| compound | symmetry | method | spin polarization of the current [%] |
|---|---|---|---|
| V18Li2O39 | C2/m | r2SCAN+U | 100 |
| PaHIBr | R3m | r2SCAN+rVV10 | 100 |